Calculated properties

Compound; Space group; Theory; DOS at E_F [per eV per atom]
Sc3Mg2Cu3; Immm; r²SCAN; 0.66
Ca2Hg; No. 62; r²SCAN; 0.81
Ca4YAg5; No. 123; r²SCAN; 0.79
SrPt5Ga2; No. 71; r²SCAN; 0.31
Sr4AgAuN2; No. 38; r²SCAN; 0.046
La2PdP2; No. 194; r²SCAN; 0.22
Ni19Si12; No. 5; r²SCAN; 0.50
Au4Sn; No. 12; r²SCAN; 0.28
Ta2MnRu3; No. 123; r²SCAN; 0.31
Co3N; P6322; r²SCAN; 0.43
Sc2IrPt3Ge4; P-4m2; r²SCAN; 0.51
DyAl3; No. 194; r²SCAN; 0.23